Calculated properties

| Crystal | Functional | Remark | out-of-plane ε∞ of the film |
|---|---|---|---|
| BN (0001) (P6_3/mmc)/NiSi2 (111) (Fm-3m) stack | r²SCAN+rVV10 | this method missed its lab check | 2.74 |
| SiO2 (100) (I-42d)/NiAl (110) (Pm-3m) stack | r²SCAN+rVV10 | this method missed its lab check | 2.20 |